DFT results

Within HSE06+D3(BJ), C7H7ClO4 [P-1] (at 1 GPa) (remark: doubtful: the cell isn't fully relaxed) is found to have a calculated smallest direct gap of 3.845 eV and a m_h* (harmonic average over directions) of 4.235 mₑ. Mg5PdPb [P4/mmm] was studied in DFT (r2SCAN), where its calculated E_gap with SO coupling equals 0.00 eV. Cd vacancy in Cu2CdSnTeSe3 [Cm] (in the growth that favours it most) was studied in r2SCAN+rVV10 with HSE06 band edges (remark: further charges may be stable), where its defect formation energy of the -2 charge state for E_F at the valence band edge equals 1.65 eV. YCoRuSi2 [I-4m2] was studied in DFT (r2SCAN), where its absorption cross section per unit volume of a small sphere in water from 400 to 700 nm equals 18 μm²/μm³ and its absorption cross section per unit volume of a small sphere in water from 700 to 1350 nm equals 6.9 μm²/μm³.